First-principles data

Q: What does TM give for orthorhombic Ti3In5 (No. 47)?
A: The volume of the conventional unit cell (Z = 1) is 156.1 Å³.

Task: estimate the r2SCAN result for trigonal GaAlN2 (No. 156).
Answer: volume of the conventional unit cell 87.13 Å³ and number of formula units Z 2

Q: What does r2SCAN give for monoclinic Ba2Mg2Au2SiGe3 (No. 5)?
A: The volume of the conventional unit cell is 457.2 Å³, the number of formula units Z is 2 and the volume per atom is 22.86 Å³.

Task: estimate the r2SCAN result for Sc5PS4 (I4/m).
Answer: volume of the conventional unit cell (Z = 2) 358.4 Å³

Task: estimate the optB88-vdW result for orthorhombic BaPtInSn2 (No. 44).
Answer: volume of the conventional unit cell (10 atoms) 276.3 Å³

Q: What does r2SCAN give for tetragonal Ti2Ni5Pd (No. 139)?
A: The volume of the conventional unit cell is 192.2 Å³ and the number of atoms in the cell is 16.

Task: estimate the rVV10 result for CSe2 (R-3c).
Answer: volume of the conventional unit cell (hexagonal axes, 72 atoms) 2041 Å³

Q: What does MACE-MPA-0 (machine-learned potential) give for orthorhombic Ga2Al2PN3 (No. 42)?
A: The volume of the conventional unit cell is 421.7 Å³ and the number of atoms in the cell is 32.

Q: What does r2SCAN give for cubic V6RhGe (No. 200)?
A: The volume of the conventional unit cell is 106.6 Å³, the number of formula units Z is 1 and the volume per atom is 13.33 Å³.

Task: estimate the PET-MAD-S 1.6 (machine-learned potential) result for tetragonal Ta5Ga3 (No. 140).
Answer: volume of the conventional unit cell 531.2 Å³ and number of atoms in the cell 32

Q: What does r2SCAN give for orthorhombic TaMoCN (No. 25)?
A: The volume of the conventional unit cell is 42.35 Å³, the number of formula units Z is 1 and the volume per atom is 10.59 Å³.

Q: What does r2SCAN give for triclinic MgBe3Cd2Se6 (No. 1)?
A: The volume of the conventional unit cell (Z = 1) is 264.7 Å³.